DFT results

Task: estimate the r2SCAN result for CuGa5S8 (space group P-42m, no. 111).
Answer: vibrational entropy (50 K) 38 J/(mol K), vibrational entropy (100 K) 122 J/(mol K), vibrational entropy (200 K) 277 J/(mol K), vibrational entropy (298 K) 395 J/(mol K), vibrational entropy (600 K) 624 J/(mol K) and vibrational entropy (1000 K) 799 J/(mol K)

Q: What does r2SCAN give for RhPS (space group P2_13, no. 198)?
A: The lowest optical phonon at the zone centre (negative if imaginary) is 167.9 cm⁻¹, the mean linear thermal expansion coefficient at 300 K is 6.082 10⁻⁶/K, the mean Grüneisen parameter at 300 K is 1.394, the heat capacity at constant pressure at 300 K is 62.40 J/(mol K) and the entropy at 298.15 K is 57.96 J/(mol K).

Task: estimate the r²SCAN+rVV10 result for C24H20BCs (space group I-42m, no. 121).
Answer: vibrational entropy (50 K) 64 J/(mol K), vibrational entropy (100 K) 152 J/(mol K), vibrational entropy (200 K) 299 J/(mol K), vibrational entropy (298 K) 428 J/(mol K), vibrational entropy (600 K) 800 J/(mol K) and vibrational entropy (1000 K) 1205 J/(mol K)

Task: estimate the PBEsol+DMFT result for NbGeO4 (space group P-42_1m, no. 113) (2/2 superlattice).
Answer: electronic heat capacity coefficient γ 11.958 mJ/(mol K²)

Task: estimate the PBEsol+DMFT result for VCo3Ga2 (space group Cmmm, no. 65).
Answer: electronic heat capacity coefficient γ 31.326 mJ/(mol K²)

Task: estimate the r²SCAN+rVV10 result for a-Si26.4Al13O36.9N23.6 (remark: a learned potential made the glass).
Answer: vibrational entropy at 300 K 1.44 k_B per atom and zero-point energy 103 meV/atom

Task: estimate the r2SCAN result for ordered Sr0.5Ca0.5Sn3 (space group R-3m, no. 166).
Answer: energy above hull 73 meV/atom, cohesive energy 3.29 eV/atom, states at Fermi level 0.41 per eV per atom, unenhanced Sommerfeld coefficient 3.84 mJ/(mol K²), density 6.08 g/cm³ and formation energy with spin-orbit coupling -0.359 eV/atom

Task: estimate the PBEsol+DMFT result for beta-W-type Nb3In (at a pressure of 6 GPa).
Answer: electronic heat capacity coefficient γ 20.412 mJ/(mol K²)

Q: What does r2SCAN give for TaMnFeCo (space group F-43m, no. 216)?
A: The energy above hull is 72 meV/atom, the cohesive energy is 5.27 eV/atom, the states at Fermi level is 0.44 per eV per atom, the unenhanced Sommerfeld coefficient is 4.16 mJ/(mol K²), the density is 11.25 g/cm³ and the formation energy with spin-orbit coupling is -0.132 eV/atom.

Task: estimate the a learned potential, harmonic, on a structure that the potential relaxed and DFT didn't result for MnAlTaO5 (space group P-1, no. 2).
Answer: ratio of the lowest phonon gap's upper edge to its lower (1 if there is no gap) by a learned potential 1.04, zero-point energy by a learned potential 72.9 meV per atom and vibrational entropy at 298 K by a learned potential 154.4 J/(mol K)

Task: estimate the PBEsol+DMFT result for ordered Hf0.5Zr0.5TiNiRu (space group P-4m2, no. 115).
Answer: electronic heat capacity coefficient γ 11.480 mJ/(mol K²)

Task: estimate the PBEsol result for ordered Sr0.75Ca0.25Se (space group Pm-3m, no. 221).
Answer: mean electronic relative permittivity 5.524, mean linear thermal expansion coefficient at 300 K 14.94 10⁻⁶/K, mean Grüneisen parameter at 300 K 1.505, heat capacity at constant pressure at 300 K 49.32 J/(mol K), entropy at 298.15 K 79.10 J/(mol K) and long-wavelength refractive index (mean over directions) 2.350

Task: estimate the r2SCAN result for CsGaH4 (space group Pnma, no. 62).
Answer: isochoric heat capacity (50 K) 39.6 J/(mol K), isochoric heat capacity (100 K) 54.0 J/(mol K), isochoric heat capacity (200 K) 71.4 J/(mol K), isochoric heat capacity (298 K) 85.8 J/(mol K), isochoric heat capacity (600 K) 113.4 J/(mol K) and isochoric heat capacity (1000 K) 131.4 J/(mol K)

Task: estimate the r2SCAN result for ScMg2Pd9 (space group P4/mmm).
Answer: energy above hull 10 meV/atom, cohesive energy 4.29 eV/atom, states at Fermi level 0.96 per eV per atom, unenhanced Sommerfeld coefficient 27.1 mJ/(mol K²) and density 9.46 g/cm³

Q: What does r2SCAN give for SrCdGa3 (space group I-4m2, no. 119)?
A: The energy above hull is 13 meV/atom, the cohesive energy is 2.71 eV/atom, the states at Fermi level is 0.23 per eV per atom, the unenhanced Sommerfeld coefficient is 2.70 mJ/(mol K²) and the density is 6.15 g/cm³.

Q: What does r2SCAN give for TiW4 (space group C2/m, no. 12)?
A: The energy above hull is 28 meV/atom, the cohesive energy is 7.37 eV/atom, the states at Fermi level is 0.55 per eV per atom, the unenhanced Sommerfeld coefficient is 6.45 mJ/(mol K²), the density is 16.4 g/cm³ and the formation energy with spin-orbit coupling is -0.044 eV/atom.

Q: What does r²SCAN+rVV10 give for a-IZO (In:Zn = 92:8) (remark: a learned potential made the glass)?
A: The vibrational entropy at 300 K is 2.75 k_B per atom and the zero-point energy is 59.1 meV/atom.

Q: What does r2SCAN give for Sr2Ag4AlSn3 (space group P-4m2, no. 115)?
A: The energy above hull is 42 meV/atom, the cohesive energy is 3.18 eV/atom, the states at Fermi level is 0.41 per eV per atom, the unenhanced Sommerfeld coefficient is 9.6 mJ/(mol K²), the density is 6.73 g/cm³ and the formation energy with spin-orbit coupling is -0.339 eV/atom.

Q: What does r2SCAN give for Ca2Co2Ge2C (space group C2/m, no. 12)?
A: The energy above hull is 39 meV/atom, the cohesive energy is 4.54 eV/atom, the states at Fermi level is 0.43 per eV per atom, the unenhanced Sommerfeld coefficient is 7.07 mJ/(mol K²) and the density is 5.09 g/cm³.

Task: estimate the r²SCAN+rVV10 result for CsTmCoS3 (space group Cmcm, no. 63).
Answer: vibrational entropy (50 K) 31.2 J/(mol K), vibrational entropy (100 K) 78.6 J/(mol K), vibrational entropy (200 K) 154.8 J/(mol K), vibrational entropy (298 K) 208.2 J/(mol K), vibrational entropy (600 K) 308.4 J/(mol K) and vibrational entropy (1000 K) 384.0 J/(mol K)

Task: estimate the r2SCAN result for KYO2 (space group R-3m, no. 166).
Answer: vibrational entropy (50 K) 5.6 J/(mol K), vibrational entropy (100 K) 24.0 J/(mol K), vibrational entropy (200 K) 64.0 J/(mol K), vibrational entropy (298 K) 96.0 J/(mol K), vibrational entropy (600 K) 160.0 J/(mol K) and vibrational entropy (1000 K) 209.6 J/(mol K)

Task: estimate the PET-OMAD-S (machine-learned potential) result for BaMgSbF (space group P4/nmm).
Answer: lowest optical phonon at the zone centre (negative if imaginary) 59.30 cm⁻¹, mean linear thermal expansion coefficient at 300 K 21.63 10⁻⁶/K, mean Grüneisen parameter at 300 K 1.593, heat capacity at constant pressure at 300 K 97.80 J/(mol K) and entropy at 298.15 K 150.36 J/(mol K)

Q: What does PBEsol+DMFT give for Nb3Te2 (space group I4/mmm) (-1.5% uniaxial strain along [110])?
A: The electronic heat capacity coefficient γ is 5.880 mJ/(mol K²).

Q: What does r2SCAN give for ZrMoZn (space group R-3m, no. 166)?
A: The energy above hull is 84 meV/atom, the cohesive energy is 4.43 eV/atom, the states at Fermi level is 0.68 per eV per atom, the unenhanced Sommerfeld coefficient is 4.83 mJ/(mol K²) and the density is 7.96 g/cm³.